Ba4SrAl5Sn (P-6m2) by r2SCAN meta-GGA => Ba 5p orbital occupancy per atom 6.0, occupied Ba 5p band center relative to the Fermi level -14.11 eV, Al 3p orbital occupancy per atom 2.6, occupied Al 3p band center relative to the Fermi level -2.15 eV, Sn 5s orbital occupancy per atom 1.7, occupied Sn 5s band center relative to the Fermi level -6.41 eV
F-43m BeTe(110) on P4mm BaTiO3(110), fit 3 by r²SCAN+rVV10 => work of separation 1.09 J m-2, shortest nearest-neighbour distance across the interface 1.53 angstrom
BaPt4Zn6 (P-6m2) by r2SCAN meta-GGA => ρλ along the worst axis 25.6 ×10⁻¹⁶ Ω m²
Y2TiIr2 (C2/c) by r2SCAN meta-GGA => ρλ along the worst axis 26.5 ×10⁻¹⁶ Ω m²
Ni2AlSi (P4/mmm) by r2SCAN meta-GGA => Ni 3d partial density of states at the Fermi level per eV per Ni atom 0.23, Al 3p partial density of states at the Fermi level per eV per Al atom 0.18, Si 3p partial density of states at the Fermi level per eV per Si atom 0.15
SrPtGe2Si (I4mm) by DFT (PBEsol) => formation energy -0.69 eV atom⁻¹
KYTe2 (R-3m), (10-14) slab by HSE06, as a correction to r²SCAN+rVV10 => surface ionization energy I from DFT-HSE06 4.91 eV, electron affinity χ of the lowest-energy surface calculated with HSE06 2.93 eV
TiAu2Cu (P4/mmm) by HSE06 hybrid DFT => calculated band gap 0.00 eV
YIrAsO (P4/nmm) by r2SCAN meta-GGA => Vzz(Y) 7.07 ×10²¹ V/m², η of the EFG at Y 0.00, Vzz(As) -8.04 ×10²¹ V/m², η of the EFG at As 0.00, unsigned quadrupole coupling constant (QCC) of As 60.5 MHz, highest-frequency As NQR line 30.2 MHz
SrCdOTe (P6_3mc) by HISS => Debye temperature (elastic) 225.5 K
CaRh2TlSn (I4mm), under 5 GPa pressure by PBEsol+DMFT => largest persistent d-electron local moment in the paramagnet 0.025 Bohr magnetons, highest instantaneous on-site magnetic moment of the d electrons 1.139 Bohr magnetons, ratio of the quasiparticle effective mass to the band mass 1.077
Ca2Ti7O16 (R-3), positive charge carriers (holes) by HSE06 + SOC => maximum power factor per unit relaxation time (PF/τ) at room temperature 8.8 ×10¹⁰ W/(m K² s), maximum power factor per unit relaxation time (PF/τ) at 600 K 24 ×10¹⁰ W/(m K² s), maximum power factor per unit relaxation time (PF/τ) at 900 K 31 ×10¹⁰ W/(m K² s)
Mo2OF8 (C2/m) by r²SCAN+U+rVV10 (remark: elastically unstable) => elastic modulus c11 23.1 GPa, elastic modulus c12 7.6 GPa, elastic modulus c13 22.7 GPa, elastic modulus c22 30.1 GPa, elastic modulus c23 2.3 GPa, elastic modulus c33 101 GPa
LiHgPO4 (Pnma) by r²SCANh => net magnetization 0.00 μ_B/atom
CrMnFe2 (P4mm) by r2SCAN meta-GGA => net magnetization 1.28 T, spin polarization ratio at the Fermi level -22 %
Bi3SbS3 (P2_1/m), under biaxial strain of +1% in the (100) plane by revM06 => calculated band gap 2.29 eV
Co3CrSe4 (P-43m) by r²SCAN shifted to the HSE06 gap => α_dir(589 nm) 31 per μm, ideal solar cell efficiency for a 0.5 μm thick absorber with direct absorption only 25.2 %
Ca2PtCu3Sn4 (P-4m2) by r2SCAN meta-GGA => real dielectric function ε1(633 nm) -8.9, absorptive part ε2 of the complex permittivity for 633 nm light 9.9
C6H12N2O8 (P-1) by r²SCAN+D3(BJ) (remark: doubtful) => directionally averaged hole effective mass (harmonic mean) 3.106 mₑ
Pd3Ag2Ga8 (P2/m) by r2SCAN meta-GGA => imaginary part of the dielectric constant due to interband transitions at 3 eV 11, imaginary part of the dielectric constant due to interband transitions at 5 eV 5.4
Y2AgAl3 (Cm) by r2SCAN meta-GGA => elastic modulus c46 4.4 GPa
Rb4CuZn3F12 (I4/mmm) by r²SCAN+U => formation energy -2.72 eV atom⁻¹
GaAlCrF6 (C2) by r²SCAN+U => G-modulus 12.3 GPa, elastic modulus 32.7 GPa, Poisson's ratio ν 0.33, crystal density 3.24 g/cc, bulk modulus 26.5 GPa, universal anisotropy factor AU 1.3
RbCO2F (P21/m) by HSE06 hybrid DFT => calculated band gap 7.00 eV